Ni2AuAl (P4/mmm) / r2SCAN meta-GGA / mean Bader charge (Ni): -0.77 e / mean Bader charge (Au): -0.39 e / mean Bader charge (Al): 1.94 e
Sr2TiPt4Sn3 (P-4m2) / r2SCAN meta-GGA / mean Bader charge (Sr): 1.42 e / mean Bader charge (Ti): 1.37 e / mean Bader charge (Pt): -1.41 e / mean Bader charge (Sn): 0.47 e
Ba3CdTc2O9 (P-3m1) / r2SCAN meta-GGA / mean Bader charge (Ba): 1.60 e / mean Bader charge (Cd): 1.37 e / mean Bader charge (Tc): 2.29 e / mean Bader charge (O): -1.20 e
Y-Ru-Bi compound Y$_{3}$RuBi (P2$_{1}$/m, monoclinic) / r²SCAN+rVV10 / mean Bader charge (Y): 1.35 e / mean Bader charge (Ru): -2.10 e / mean Bader charge (Bi): -1.94 e
ε-Hf$_{3}$N$_{2}$ / r2SCAN meta-GGA / mean Bader charge (N): -1.96 e
Cu-Au-Zn compound Cu$_{4}$AuZn$_{4}$ (I4/mmm, tetragonal) / r2SCAN meta-GGA / mean Bader charge (Cu): -0.01 e / mean Bader charge (Au): -0.69 e / mean Bader charge (Zn): 0.18 e
CsIrTeO6 (Imma) / r2SCAN meta-GGA / mean Bader charge (Cs): 0.92 e / mean Bader charge (Ir): 2.16 e / mean Bader charge (Te): 3.42 e / mean Bader charge (O): -1.08 e
cobalt nickel phosphide (CoNi$_{2}$P) (Pnma, orthorhombic) / r2SCAN meta-GGA / mean Bader charge (Co): 0.41 e / mean Bader charge (Ni): 0.05 e / mean Bader charge (P): -0.52 e
potassium lithium ruthenium oxide (KLi$_{6}$RuO$_{6}$) (R-3m, rhombohedral) / r2SCAN meta-GGA / mean Bader charge (K): 0.80 e / mean Bader charge (Li): 0.88 e / mean Bader charge (Ru): 2.11 e / mean Bader charge (O): -1.36 e
Ti-Cd compound Ti$_{2}$Cd (I4/mmm, tetragonal) / r2SCAN meta-GGA / mean Bader charge (Cd): -0.73 e
strontium rhodium silicide (SrRhSi$_{2}$) (R-3m, rhombohedral) / r2SCAN meta-GGA / mean Bader charge (Sr): 1.35 e / mean Bader charge (Rh): -1.36 e / mean Bader charge (Si): 0.00 e
Cs2PbPoSe (P21/m) / r²SCAN+rVV10 / mean Bader charge (Cs): 0.76 e / mean Bader charge (Pb): 0.51 e / mean Bader charge (Po): -0.91 e / mean Bader charge (Se): -1.12 e
Zr4In5Al2 (P2/m) / r2SCAN meta-GGA / mean Bader charge (Zr): 1.02 e / mean Bader charge (In): -0.62 e / mean Bader charge (Al): -0.49 e
RbRa2BiO5 (Immm) / r2SCAN meta-GGA / mean Bader charge (Rb): 0.85 e / mean Bader charge (Ra): 1.58 e / mean Bader charge (Bi): 2.50 e / mean Bader charge (O): -1.30 e
In-Bi compound In$_{4}$Bi (Cmce, orthorhombic) / r²SCAN+rVV10 / mean Bader charge (In): 0.09 e / mean Bader charge (Bi): -0.35 e
Ba$_{6}$Os$_{2}$ON$_{6}$ (R-3, rhombohedral) / r2SCAN meta-GGA / mean Bader charge (Ba): 1.37 e / mean Bader charge (Os): 0.94 e / mean Bader charge (O): -1.44 e / mean Bader charge (N): -1.40 e
Sc$_{6}$PdAs$_{2}$Se$_{3}$ (C2/m, monoclinic) / r2SCAN meta-GGA / mean Bader charge (Sc): 1.63 e / mean Bader charge (Pd): -1.81 e / mean Bader charge (As): -1.81 e / mean Bader charge (Se): -1.46 e
DyCdGa (P-62m) / r2SCAN meta-GGA / mean Bader charge (Dy): 1.46 e / mean Bader charge (Cd): -0.38 e / mean Bader charge (Ga): -1.08 e
V4AlC2As (P-6m2) / r2SCAN meta-GGA / mean Bader charge (V): 1.19 e / mean Bader charge (Al): -0.27 e / mean Bader charge (C): -1.78 e / mean Bader charge (As): -0.92 e
cesium thallium cerium chloride (CsTlCeCl$_{6}$) (P-31c, trigonal) / r²SCAN+rVV10 / mean Bader charge (Cs): 0.89 e / mean Bader charge (Tl): 0.79 e / mean Bader charge (Ce): 2.21 e / mean Bader charge (Cl): -0.65 e
Ag5InSn (P4/mmm) / r2SCAN meta-GGA / mean Bader charge (Ag): -0.14 e / mean Bader charge (In): 0.40 e / mean Bader charge (Sn): 0.29 e
Cu$_{2}$PdGeSe$_{4}$ (I-42m, tetragonal) / r2SCAN meta-GGA / mean Bader charge (Cu): 0.46 e / mean Bader charge (Pd): 0.14 e / mean Bader charge (Ge): 0.92 e / mean Bader charge (Se): -0.50 e
La-Co-Ni compound La$_{2}$Co$_{2}$Ni$_{15}$ (R-3m, rhombohedral) / r2SCAN meta-GGA / mean Bader charge (La): 1.48 e / mean Bader charge (Co): 0.18 e / mean Bader charge (Ni): -0.22 e
Rb$_{2}$CrTe$_{3}$O$_{12}$ (R-3m, rhombohedral) / r2SCAN meta-GGA / mean Bader charge (Rb): 0.91 e / mean Bader charge (Cr): 2.15 e / mean Bader charge (Te): 3.48 e / mean Bader charge (O): -1.20 e
Sr-Ni-Ga compound Sr$_{2}$NiGa (R3m, rhombohedral) / r²SCAN+rVV10 / mean Bader charge (Sr): 0.91 e / mean Bader charge (Ni): -1.06 e / mean Bader charge (Ga): -0.76 e
C$_{5}$H$_{7}$N$_{3}$OS$_{2}$ (P-1, triclinic) / r²SCAN+rVV10 / mean Bader charge (C): 0.52 e / mean Bader charge (H): 0.14 e / mean Bader charge (O): -1.23 e / mean Bader charge (N): -0.97 e / mean Bader charge (S): 0.29 e
Ta-Al compound TaAl$_{12}$ (Im-3, cubic) / r2SCAN meta-GGA / mean Bader charge (Ta): -2.10 e / mean Bader charge (Al): 0.18 e
Y2Ni3ZnGa4 (P-4m2) / r2SCAN meta-GGA / mean Bader charge (Y): 1.74 e / mean Bader charge (Ni): -0.76 e / mean Bader charge (Zn): -0.16 e / mean Bader charge (Ga): -0.25 e
copper indium selenide (CuIn$_{5}$Se$_{8}$) (P-42m, tetragonal) / r²SCAN+rVV10 / mean Bader charge (Cu): 0.40 e / mean Bader charge (In): 1.11 e / mean Bader charge (Se): -0.74 e
WPt12Ga3 (P4/mmm) / r2SCAN meta-GGA / mean Bader charge (W): 1.46 e / mean Bader charge (Pt): -0.36 e / mean Bader charge (Ga): 0.96 e
B1 lutetium monosulfide / r2SCAN meta-GGA / mean Bader charge (Lu): 1.70 e / mean Bader charge (S): -1.70 e
ZnCoGe2O6 (P-1) / r²SCAN+U / mean Bader charge (Zn): 1.41 e / mean Bader charge (Co): 1.45 e / mean Bader charge (Ge): 2.45 e / mean Bader charge (O): -1.29 e